Simulation summary

Task: estimate the r2SCAN+U+rVV10 shifted to the HSE06 gap result for MnH2Cl4 in C2/m.
Answer: direct absorption onset at α = 1 μm⁻¹ 5.36 eV, calculated absorption onset energy minus bandgap 0.71 eV, direct absorption onset at α = 10 μm⁻¹ 6.54 eV, α$_{direct}$ at λ = 589 nm 0.00 per μm and ideal solar cell efficiency for a 0.5 μm thick absorber with direct absorption only 0.0 %

Task: estimate the r²SCAN result for alpha-ZrSi (remark: metallic, and in good metals electrons carry most of the heat).
Answer: κ$_{el}$ at room temperature from the Wiedemann–Franz relation 37 W/(m·K), B/G 1.50, longitudinal elastic wave velocity (v$_l$) 7.08 km/s, S-wave velocity V$_S$ 4.21 km/s, mean sound velocity v$_m$ 4.66 km/s, Debye temp. 532 K and glass limit of κ$_{lat}$ 1.3 W/(m·K)

Task: estimate the r2SCAN+rVV10 with HSE06 band edges result for the $\mathrm{F_{Br}}$ defect in monoclinic Ta$_3$SBr$_7$ in Cm (site 4b at 0.18 0.25 0.27).
Answer: zero-phonon line energy E$_{ZPL}$ for capture of an electron by the defect with charge +1 1.40 eV, relaxation energy for electron capture in charge state +1 0.25 eV, average phonon energy ⟨ħω⟩ for electron trapping at a defect of charge +1 27 meV, Huang–Rhys factor (lower bound) for electron capture in the +1 charge state 9.1, classical barrier for nonradiative electron capture in the +1 charge state 1.34 eV and E$_{em}$ (radiative e⁻ capture, initial charge +1) 1.15 eV

Task: estimate the GGA-PBEsol result for rhombohedral V$_2$MgS$_3$ in R-3c.
Answer: shear modulus 56 GPa and Young's modulus E 140 GPa

Task: estimate the r2SCAN+rVV10 result for a triclinic HfZrO$_4$(001) [baddeleyite (001)]/sillenite Bi$_{12}$GeO$_{20}$(100) junction.
Answer: W$_{sep}$ 1.38 J/m², shortest nearest-neighbour distance across the interface 2.03 angstrom and interface dipole potential 1.12 eV

Q: What does r2SCAN+rVV10 give for a (110) slab of orthorhombic PtTa in Pmma (9.5 Å film)?
A: The electronic DOS in a window of about ±0.2 eV centered on the Fermi energy is 0.899 states/eV per atom.

Task: estimate the r2SCAN with HSE06 band edges result for N on O's site in BaZr(BO3)2 in R-3.
Answer: PL band width W(300 K) for electron capture by the 0 state 0.81 eV

Task: estimate the r²SCAN result for TiNi5Ge in P4/mmm.
Answer: real relative permittivity (n² − k²) at 633 nm -1.3 and optical dielectric constant (imaginary part, 633 nm) 43

Q: What does r2SCAN+SOC give for cubic ZrPtBa$_2$O$_6$ in Fm-3m?
A: The ratio of electrical conductivity to relaxation time at 900 K without doping is 0.00030 ×10¹⁸ per Ω m s.

Task: estimate the r²SCAN result for a (331) slab of cubic Al$_3$Nb$_3$C in Fd-3m.
Answer: surface energy 2.25 J/m²

Q: What does PET-OMAD-S (machine-learned potential) give for Sr2AsI in R-3m?
A: The ΔE$_f$ is -1.52 eV/atom.

Task: estimate the PET-OMat-S (machine-learned potential) result for tetragonal CuIr$_2$Nb in I4/mmm.
Answer: bulk modulus K 246 GPa

Task: estimate the r2SCAN+SOC result for cubic BaBiO3 in Fm-3m (remark: The undoped crystal's own electrons and holes change the coefficient by 10 μV/K or more up to 10²⁰ per cm³ at 300 K, up to 10²¹ at 600 K and up to 10²¹ at 900 K, and the second set's often at heavier doping and lower temperature too. Those values, of which some even have their sign reversed, hang on the overlap, and on giving electrons and holes the same relaxation time. r2SCAN can close a real gap. HSE06 gives these bands a gap of 0.26 eV).
Answer: intrinsic Seebeck coefficient at room temperature with DOS scattering -83 μV K⁻¹, intrinsic Seebeck coefficient at 600 K with DOS scattering -71 μV K⁻¹ and intrinsic Seebeck coefficient at 900 K with DOS scattering -64 μV K⁻¹

Task: estimate the r2SCAN+rVV10 result for R-3c Zr3O(10-11) on I41/amd YSi2(001).
Answer: W$_{sep}$ 3.31 J/m², shortest nearest-neighbour distance across the interface 2.60 angstrom and work function of the film minus that of the substrate -1.35 eV

Task: estimate the r²SCAN result for monoclinic CdCu$_2$Pr$_2$ in C2/m.
Answer: elastic stiffness constant C$_{44}$ 19.2 GPa, elastic stiffness constant C$_{55}$ 26.0 GPa, elastic stiffness constant C$_{66}$ 25.9 GPa, elastic stiffness constant C$_{15}$ -0.7 GPa, elastic stiffness constant C$_{25}$ -0.3 GPa and elastic stiffness constant C$_{35}$ 0.1 GPa

Task: estimate the r2SCAN+SOC result for tetragonal Fe$_5$V$_2$ in I4/mmm.
Answer: V orbital moment for magnetization along the c axis -0.017 Bohr magnetons and orbital moment per V atom (M ∥ a) -0.020 Bohr magnetons